DFT results

| compound | space group | functional | result |
|---|---|---|---|
| Eu2MoO6 | I-42m, No. 121 | r2SCAN | unit cell volume 269.8 Å³; number of formula units Z 2 |
| As2Cs4Mg | R-3m, No. 166 | PBEsol | unit cell volume (hexagonal axes, Z = 3) 983.6 Å³; volume per atom 46.84 Å³ |
| Mg4Ni3Pd | R-3m | r2SCAN | unit cell volume (hexagonal axes) 342.0 Å³; number of formula units Z 3 |
| Mn2GeO4 | Pnma | r2SCAN | unit cell volume 338.2 Å³; number of formula units Z 4; volume per atom 12.08 Å³ |
| GeMgNi | Pnma, No. 62 | PBE | unit cell volume (Z = 4) 183.6 Å³ |
| LaNi2Rh3 | P6/mmm, No. 191 | r2SCAN | unit cell volume (6 atoms) 96.24 Å³ |
| Ag5Cr2F12 | P-1, No. 2 | r2SCAN | unit cell volume (19 atoms) 268.3 Å³ |
| Tl2CdZnF6 | Fm-3m | PET-MAD-S 1.6 (machine-learned potential) | unit cell volume 616.0 Å³; number of atoms in the cell 40 |
| ordered Sc0.5Ga0.5N | P3m1, No. 156 | PBE | unit cell volume 53.31 Å³; number of atoms in the cell 4 |
| OsGe | P213 | r2SCAN | unit cell volume (8 atoms) 117.9 Å³ |
| ZrGe | Pnma | r2SCAN | unit cell volume (Z = 4) 150.4 Å³ |
| K3NaO2 | P42/mcm, No. 132 | HSE06 | unit cell volume 238.0 Å³; number of formula units Z 2 |
| BaSr2Sn3O9 | P-3m1 | r2SCAN | unit cell volume (15 atoms) 205.3 Å³; volume per atom 13.69 Å³ |
| AgCuI2 | P-4m2, No. 115 | r²SCAN+D4 | unit cell volume 245.2 Å³; number of atoms in the cell 8 |
| Ta2TiW3 | P2/m, No. 10 | PBE | unit cell volume (6 atoms) 100.7 Å³ |
| aluminium sulphide (Al2S3) | Cc, No. 9 | HSE06 | unit cell volume 441.1 Å³; number of atoms in the cell 20; volume per atom 22.06 Å³ |
| Ni2W | Cmcm, No. 63 | PBEsol | unit cell volume 143.9 Å³; number of formula units Z 4 |
| La2Ru2Zn | Immm, No. 71 | PBEsol | unit cell volume (10 atoms) 207.1 Å³ |
| SrCa5P3At3 | Cm | optPBE-vdW | unit cell volume (24 atoms) 769.0 Å³ |
| H6IrKLi2 | P-3m1, No. 164 | SG4 | unit cell volume (Z = 1) 130.4 Å³ |
| hexagonal close-packed aluminum | - | PBE | unit cell volume (2 atoms) 33.15 Å³ |
| AgCo2S4 | Fd-3m | r2SCAN | unit cell volume 914.5 Å³; number of formula units Z 8 |
| Ga2Ho3Mg3Rh | P-62m, No. 189 | r2SCAN | unit cell volume (Z = 1) 194.0 Å³; volume per atom 21.55 Å³ |
| La2S5Zr | Pnma, No. 62 | B3LYP | unit cell volume 743.4 Å³; number of atoms in the cell 32 |
| Ge3V5 | I4/mcm, No. 140 | HSE06 | unit cell volume (32 atoms) 457.3 Å³ |
| Sc3Al2GaN6 | C2/m | PBEsol | unit cell volume (24 atoms) 242.0 Å³ |
| KLu2NbO6 | C2/m, No. 12 | BEEF-vdW | unit cell volume 561.8 Å³; number of atoms in the cell 40; volume per atom 14.05 Å³ |
| CoHfMoTi | P4mm, No. 99 | r2SCAN | unit cell volume 63.15 Å³; number of atoms in the cell 4; volume per atom 15.79 Å³ |
| Hf4Ir3Au | Pm | HISS | unit cell volume (Z = 1) 144.8 Å³; volume per atom 18.10 Å³ |
| Na2NbO6Ta | R3, No. 146 | PBE | unit cell volume (hexagonal axes) 397.5 Å³; number of formula units Z 3 |
| ScTc2Zr | Fm-3m, No. 225 | r2SCAN | unit cell volume (16 atoms) 275.4 Å³; volume per atom 17.21 Å³ |
| LaLi2O4Tl | I-42m, No. 121 | r2SCAN | unit cell volume 208.0 Å³; number of atoms in the cell 16 |